First-principles data

Task: estimate the PBEsol result for L12 Ni3Fe (Pm-3m, no. 221).
Answer: unit-cell volume (4 atoms) 42.47 Å³

Task: estimate the r2SCAN result for InTa3 (Cmmm, no. 65).
Answer: volume of the conventional unit cell (8 atoms) 150.6 Å³

Task: estimate the r2SCAN+U+rVV10 result for Mn2RbBr6 (C2/m, no. 12).
Answer: conventional cell volume 616.0 Å³ and number of atoms in the cell 18

Q: What does SOGGA give for Bi3Sc2Sb3S12 (R3, no. 146)?
A: The conventional cell volume (hexagonal axes, Z = 3) is 1492 Å³ and the volume per atom is 24.86 Å³.